First-principles data

Task: estimate the HSE06 result for HfO2 [P4/nbm].
Answer: volume of the unit cell 131.4 Å³ and number of formula units Z 4

Q: What does r2SCAN give for RuCa<sub>2</sub>O<sub>4</sub> [Pbca, #61]?
A: The volume of the unit cell (28 atoms) is 356.7 Å³.

Task: estimate the r²SCAN+U result for Cs3Cd2PuBr9 [P-3m1].
Answer: volume of the unit cell 553.5 Å³ and number of formula units Z 1

Q: What does vdW-DF-cx give for Au<sub>2</sub>BaB<sub>2</sub> [I4/mmm, #139]?
A: The volume of the unit cell is 190.7 Å³ and the number of formula units Z is 2.

Q: What does HSE06+D3 give for InSbS [C2/m, #12]?
A: The volume of the unit cell (Z = 4) is 366.7 Å³ and the volume per atom is 30.56 Å³.

Task: estimate the r²SCAN+U result for Mn<sub>2</sub>O<sub>4</sub>H [P2<sub>1</sub>, #4].
Answer: volume of the unit cell (14 atoms) 122.8 Å³ and volume per atom 8.770 Å³

Q: What does PET-OMAD-S (machine-learned potential) give for AlSc<sub>6</sub>N<sub>7</sub> [R-3m, #166]?
A: The volume of the unit cell (hexagonal axes) is 450.3 Å³ and the number of formula units Z is 3.

Task: estimate the rVV10 result for TiHf<sub>2</sub>SeS<sub>5</sub> [Cm, #8].
Answer: volume of the unit cell 401.5 Å³ and number of formula units Z 2